Mg5PdIn4 [P4/mmm]
functional: r2SCAN
average Bader volume per Mg atom: 7.5 Å³
average Bader volume per Pd atom: 30.6 Å³
average Bader volume per In atom: 36.1 Å³